First-principles data

According to r2SCAN+U, CrKF₆ (R3̄) has a volume of the conventional unit cell (hexagonal axes) of 330.2 Å³, a number of atoms in the cell of 24 and a volume per atom of 13.76 Å³.
At the DFT (PBEsol) level, In₈Au₂CaSr (Pmm2) shows a cell volume of 299.5 Å³, a number of formula units Z of 1 and a volume per atom of 24.95 Å³.
According to HSE06+D3(BJ), GeSbSe₃ (R3̄) has a conventional cell volume (hexagonal axes, Z = 6) of 757.2 Å³.
According to DFT (r2SCAN), W (Im-3m) has a unit cell volume of 31.82 Å³ and a number of atoms in the cell of 2.